At the DFT-r2SCAN level, HfPd5Sb (No. 123) shows a conventional cell volume of 121.5 Å³ and a number of atoms in the cell of 7.
According to DFT-PBE, LuMgRhSn (No. 216) has a unit cell volume (Z = 4) of 323.5 Å³.
According to r²SCAN+U, LiCrO2 (No. 186) has a unit cell volume (16 atoms) of 140.5 Å³ and a volume per atom of 8.780 Å³.
At the DFT (LDA) level, ordered BaMg1.5Zn0.5 (No. 166) shows a unit cell volume (hexagonal axes, 18 atoms) of 517.8 Å³ and a volume per atom of 28.77 Å³.
According to MACE-MPA-0 (machine-learned potential), Co2PdNi2 (No. 107) has a unit cell volume of 119.5 Å³ and a number of formula units Z of 2.
According to DFT-PBEsol, Mg2SnSiAs4 (No. 82) has a unit cell volume (16 atoms) of 405.9 Å³.
According to DFT-r2SCAN, Cu3Sb (I-43d) has a conventional cell volume (Z = 16) of 994.6 Å³.
At the DFT-r2SCAN level, MgAg2SiS4 (P-42m) shows a unit-cell volume (8 atoms) of 173.5 Å³.
At the PET-OMAD-S+D3(BJ) (machine-learned potential) level, MgHg2Zn3Te6 (No. 156) shows a volume of the conventional unit cell of 358.3 Å³ and a number of atoms in the cell of 12.
At the SCAN level, CsLaTa2O6 (No. 225) shows a unit-cell volume of 540.4 Å³ and a number of formula units Z of 4.
According to PET-OMat-S (machine-learned potential), Ca2CuS3 (No. 174) has a unit cell volume (6 atoms) of 165.3 Å³.
At the r²SCAN+rVV10 level, C10H16N10S2Zn (No. 15) shows a unit cell volume (156 atoms) of 1752 Å³.
According to DFT-r2SCAN, FeCoNi (No. 62) has a cell volume V (12 atoms) of 132.5 Å³.
According to SevenNet-0 (machine-learned potential), YGaN2 (No. 166) has a unit cell volume (hexagonal axes) of 146.9 Å³ and a number of formula units Z of 3.
At the DFT-PBE level, SrZn2As2 (P-3m1) shows a conventional cell volume of 114.7 Å³, a number of atoms in the cell of 5 and a volume per atom of 22.94 Å³.
At the DFT-PBE level, Li2Cu2HfSe4 (No. 16) shows a unit cell volume of 204.6 Å³ and a number of atoms in the cell of 9.
According to DFT-PBEsol, Pd2CoIn (No. 123) has a unit-cell volume of 59.30 Å³ and a number of atoms in the cell of 4.
According to PET-OMat-S+D3(BJ) (machine-learned potential), In2Ga3P2Sb3 (No. 8) has a unit cell volume (20 atoms) of 543.4 Å³ and a volume per atom of 27.17 Å³.
According to DFT-r2SCAN, In4Bi3 (No. 220) has a unit cell volume (Z = 4) of 831.9 Å³.
According to DFT-HSE06, CsTlHfO3 (No. 63) has a unit cell volume of 541.0 Å³ and a number of atoms in the cell of 24.
At the r²SCAN+rVV10 level, Cs2LiAlAs2 (Ibam) shows a volume of the conventional unit cell of 682.8 Å³ and a number of formula units Z of 4.
According to PET-OMAD-S (machine-learned potential), BaAs2Bi (No. 12) has a cell volume of 487.8 Å³ and a number of atoms in the cell of 16.
According to DFT-PBEsol, MgZrRh (No. 62) has a volume of the conventional unit cell (12 atoms) of 213.2 Å³.
At the DFT-r2SCAN level, V2NiCuSi2 (No. 26) shows a cell volume V of 149.3 Å³, a number of atoms in the cell of 12 and a volume per atom of 12.44 Å³.